crystal	space group	functional	mean imaginary part of the interband dielectric function from 800 to 2500 nm
B4 Os4 Sm1	P4₂/n	r2SCAN	18